Calculated properties

crystal, symmetry, system, theory, remark, result
monoclinic HfZr5C5, C2/m, -, r2SCAN, -, shear modulus of elasticity 145 GPa; E-modulus 352 GPa
orthorhombic ScTi2N2, Immm, (103) slab, r2SCAN, "on (103), next to Sc and Ti", r2SCAN dissociative adsorption energy of NH3 (adjacent fragments) -2.41 eV
monoclinic Pd3PtAg, C2/m, -, r2SCAN, -, principal component of the electric field gradient at the silver site 1.65 ×10²¹ V/m²
tetragonal BaRh2In2, I4/mmm, -, r2SCAN, -, reflectance at 450 nm 52 %; reflectance at 550 nm 53 %; reflectance at 633 nm 53 %; reflectance at 650 nm 56 %
tetragonal MoPd9Ag2, P4/mmm, -, vdW-DF-cx, -, "near-Fermi-level density of states (DOS, window half-width ≈ 0.4 eV) 1.023 states/eV per atom"
orthorhombic BaTiO3 (barium titanium oxide), C2221, n-type carriers, HSE06 + SOC, -, "S (900 K, doping 1e+18 cm⁻³) -638 μV K⁻¹; S (900 K, doping 1e+19 cm⁻³) -441 μV K⁻¹; S (900 K, doping 1e+20 cm⁻³) -255 μV K⁻¹; S (900 K, doping 1e+21 cm⁻³) -139 μV K⁻¹"
rhombohedral SrBi3Fe3TiO12, R3, -, r²SCAN+U, -, average electron effective mass 14.00 mₑ
orthorhombic MgSO4 (anhydrous magnesium sulfate), Pnma, -, r2SCAN, -, specific heat at constant volume at 298 K 0.785 kJ/(kg K)